According to r²SCAN+rVV10, C2H3N in P21/c has a formation energy relative to the convex hull of 232 meV per atom, an atomisation energy per atom of 4.55 eV per atom and a density of 1.19 g/cm3.

According to r2SCAN, monoclinic Bi<sub>2</sub>O<sub>2</sub>(SO<sub>4</sub>) in C2/c, monoclinic has a formation energy relative to the convex hull of 0.0 meV per atom, an atomisation energy per atom of 4.21 eV per atom, a density of 7.68 g/cm3 and a formation energy per atom including spin-orbit coupling of -1.366 eV per atom.

At the r2SCAN level, SrBi2Mo4O16 in C2/c shows a formation energy relative to the convex hull of 5 meV per atom, an atomisation energy per atom of 5.36 eV per atom, a density of 5.92 g/cm3 and a formation energy per atom including spin-orbit coupling of -2.080 eV per atom.

At the r2SCAN level, orthorhombic Ba<sub>2</sub>GeS<sub>3</sub>F<sub>2</sub> in Pnma, orthorhombic shows a formation energy relative to the convex hull of 0.0 meV per atom, an atomisation energy per atom of 4.77 eV per atom and a density of 4.34 g/cm3.